r²SCAN+U shifted to the HSE06 gap predicts that Zn2Y (BaZnFe₆O₁₁) has a RI at 589 nm (polarization ⊥ c) of 2.31 and a refractive index at 589 nm for light polarized along c of 2.27. r²SCAN shifted to the HSE06 gap gives Pr₂(HPO₃)₃·H₂O in P2₁/c a refractive index along the b axis at 589 nm of 1.67, a refractive index n for 589 nm light polarised at 4° to the c axis of 1.68 and a refractive index at 589 nm nearly parallel to a* of 1.71. r²SCAN shifted to the HSE06 gap predicts that CaAg₂SnS₄ in I222 has a refractive index n_a at 589 nm of 2.68, a refractive index along the b axis at 589 nm of 2.50 and a refractive index at 589 nm for light polarized along c of 2.70. r²SCAN shifted to the HSE06 gap with spin–orbit coupling gives CsPaUO6 in Imma a refractive index n_a at 589 nm of 1.97, a refractive index along the b axis at 589 nm of 1.98 and a refractive index at 589 nm for light polarized along c of 1.97. r²SCAN+rVV10 shifted to the HSE06 gap predicts that C13H14N2O2 in P-1 has a refractive index for 589 nm light polarised at an angle of 42° to the b-axis of 1.53, a refractive index for 589 nm light polarised at an angle of 48° to the b-axis of 1.90 and a refractive index for 589 nm light polarised at an angle of 46° to the a-axis of 2.36. r²SCAN shifted to the HSE06 gap predicts that Na₂CoSe₂ in Ibam has a refractive index n_a at 589 nm of 2.18, a refractive index along the b axis at 589 nm of 2.16 and a refractive index at 589 nm for light polarized along c of 2.38. r²SCAN+U shifted to the HSE06 gap gives marinite lithium manganese sulfate a refractive index n for 589 nm light polarised at 58° to the c axis of 1.58, a refractive index for 589 nm light polarised at an angle of 26° to the a-axis of 1.59 and a refractive index along the b axis at 589 nm of 1.59. r²SCAN shifted to the HSE06 gap gives ordered GaSb₀.₅P₀.₅ in I-42d a RI at 589 nm (polarization ⊥ c) of 4.03 and a refractive index at 589 nm for light polarized along c of 4.02. r²SCAN shifted to the HSE06 gap predicts that Ti₂PdPtSn₂ in Pm has a refractive index along the b axis at 589 nm of 6.51, a refractive index for 589 nm light polarised at an angle of 44° to the a-axis of 6.47 and a refractive index n for 589 nm light polarised at 34° to the c axis of 6.65. r²SCAN+U+rVV10 shifted to the HSE06 gap gives Na₃Tl₃NiBr₈ in R-3m a RI at 589 nm (polarization ⊥ c) of 1.94 and a refractive index at 589 nm for light polarized along c of 2.05. r²SCAN shifted to the HSE06 gap predicts that K₂Ni₃S₄ in Fddd has a refractive index n_a at 589 nm of 2.72, a refractive index along the b axis at 589 nm of 2.72 and a refractive index at 589 nm for light polarized along c of 2.63. r²SCAN shifted to the HSE06 gap with spin–orbit coupling gives RbKAgBi in Amm2 a refractive index n_a at 589 nm of 3.73, a refractive index along the b axis at 589 nm of 2.90 and a refractive index at 589 nm for light polarized along c of 4.46. r²SCAN+U+rVV10 shifted to the HSE06 gap predicts that Rb₄NiSbCl₁₂ in Cmmm has a refractive index n_a at 589 nm of 1.17, a refractive index along the b axis at 589 nm of 1.62 and a refractive index at 589 nm for light polarized along c of 1.91. r²SCAN+rVV10 shifted to the HSE06 gap predicts that scandium(III) telluride (Sc₂Te₃) in Fddd has a refractive index n_a at 589 nm of 4.67, a refractive index along the b axis at 589 nm of 4.57 and a refractive index at 589 nm for light polarized along c of 4.65. r²SCAN+U shifted to the HSE06 gap gives La₃UO₇ in Cmcm a refractive index n_a at 589 nm of 2.08, a refractive index along the b axis at 589 nm of 2.07 and a refractive index at 589 nm for light polarized along c of 2.03. r²SCAN+rVV10 shifted to the HSE06 gap gives C₆H₆F₄N₄O₈ in P2₁/c a refractive index along the b axis at 589 nm of 1.51, a refractive index (589 nm, nearly ⊥ ab plane) of 1.60 and a refractive index for 589 nm light polarised at an angle of 4° to the a-axis of 1.71. r²SCAN+rVV10 shifted to the HSE06 gap predicts that C₁₇H₂₀N₂O in P1 has a refractive index for 589 nm light polarised at an angle of 48° to the a-axis of 1.67, a refractive index n for 589 nm light polarised at 29° to the c axis of 1.79 and a refractive index for 589 nm light polarised at an angle of 43° to the b-axis of 1.90. r²SCAN shifted to the HSE06 gap gives Na₂VOF₅ in P1 a refractive index at 589 nm nearly normal to the ac plane of 1.46, a refractive index for 589 nm light polarised at an angle of 22° to the a-axis of 1.49 and a refractive index n for 589 nm light polarised at 41° to the c axis of 1.65. r²SCAN+rVV10 shifted to the HSE06 gap gives C₁₀H₁₈O₇ in P2₁ a refractive index n for 589 nm light polarised at 16° to the c axis of 1.55, a refractive index along the b axis at 589 nm of 1.57 and a refractive index for 589 nm light polarised at an angle of 15° to the a-axis of 1.58. r²SCAN+rVV10 shifted to the HSE06 gap predicts that bismuth selenobromide (BiSeBr) in P6₃mc has a RI at 589 nm (polarization ⊥ c) of 3.46 and a refractive index at 589 nm for light polarized along c of 3.11. r²SCAN shifted to the HSE06 gap predicts that NaScSiO₄ in Pnma has a refractive index n_a at 589 nm of 1.75, a refractive index along the b axis at 589 nm of 1.73 and a refractive index at 589 nm for light polarized along c of 1.71. r²SCAN+rVV10 shifted to the HSE06 gap predicts that H₂BOF₃ in P2₁/c has a refractive index n for 589 nm light polarised at 14° to the c axis of 1.35, a refractive index along the b axis at 589 nm of 1.37 and a refractive index for 589 nm light polarised at an angle of 41° to the a-axis of 1.38. r²SCAN+rVV10 shifted to the HSE06 gap predicts that C₈H₁₁N₃O₃S in P-1 has a refractive index n for 589 nm light polarised at 38° to the c axis of 1.57, a refractive index for 589 nm light polarised at an angle of 27° to the a-axis of 1.78 and a refractive index for 589 nm light polarised at an angle of 55° to the b-axis of 1.81. r²SCAN+U shifted to the HSE06 gap predicts that BaFe₂CmO₅ in P4/mmm has a RI at 589 nm (polarization ⊥ c) of 2.47 and a refractive index at 589 nm for light polarized along c of 0.77.